DFT results

Ga4SnSe7 (space group Pmn21) | r²SCAN+rVV10 | n(Ga 4s) per atom summed over filled states: 1.0 | DOS-weighted average of E − E_VBM over occupied Ga 4s states: -7.17 eV | n(Ga 4p) per atom summed over filled states: 1.7 | n(Sn 5s) per atom summed over filled states: 1.9 | DOS-weighted average of E − E_VBM over occupied Sn 5s states: -5.47 eV | n(Sn 5p) per atom summed over filled states: 1.7
YSbO2S (space group P21/m) | r²SCAN + spin-orbit coupling | bandgap (r2SCAN, SOC included): 2.27 eV
OsK2O2Cl4 (space group I4/mmm) | HSE06 | high-frequency dielectric constant: 2.83 | optical refractive index: 1.68 | optical birefringence: 0.088 | reflectance R (hν < Eg): 0.065 | electronic dipole polarizability: 19.3 Å³ per formula unit [experimental value: refractive index 1.665 (tetragonal, single crystal, at 589.3 nm, along c)]
InPdHf (space group P-62m) | r2SCAN | C11: 224 GPa | C12: 103 GPa | C13: 119 GPa | C33: 155 GPa | C44: 85.4 GPa